DFT results

Li₃Ba₂NbN₄ [#15], share: 19 / PBE0 with 19% exact exchange / band gap by PBE0 with 19% exact exchange: 3.72 eV